Computed values

InAlP2 [P-4m2], zinc substituting for aluminum (Zn_Al); r2SCAN, against HSE06's band edges; acceptor charge transition level referenced to the VBM 0.10 eV; min(E_T − E_V, E_C − E_T) for the deepest defect level 0.10 eV
Cd4BeTe5 [I-4], lithium substituting for cadmium (Li_Cd); a hydrogen-like model (on r2SCAN+rVV10's band mass) (remark: a hydrogen-like estimate); acceptor charge transition level referenced to the VBM 0.06 eV; min(E_T − E_V, E_C − E_T) for the deepest defect level 0.06 eV
CdBe3Te4 [Pmn2_1], antimony substituting for tellurium (Sb_Te); r2SCAN+rVV10, against HSE06's band edges; acceptor charge transition level referenced to the VBM 0.52 eV; min(E_T − E_V, E_C − E_T) for the deepest defect level 0.52 eV; E_peak of the acceptor emission 1.79 eV; defect capture barrier E_b (classical) 3.17 eV